Mg2C [Fm-3m, cubic], (111) facet, 18.8 Å thin film by r2SCAN meta-GGA => calculated lowest direct bandgap 1.141 eV